We ran DFT-r2SCAN on V2WCr (space group P4/mmm) and found that its total magnetic moment per atom is 0.00 μ_B/atom.
We ran DFT-r2SCAN on RbLiO (space group Pnma) and found that its total magnetic moment per atom is 0.00 μ_B/atom.